| crystal | symmetry | case | theory | result |
|---|---|---|---|---|
| hexagonal BaPd5 | P6/mmm, no. 191 | V_Ba^× center, Ba-rich regime | r2SCAN | formation energy 4.9 eV |
| LaTiSbO6 | P312 | - | HSE06 | theoretical least direct gap 4.83 eV |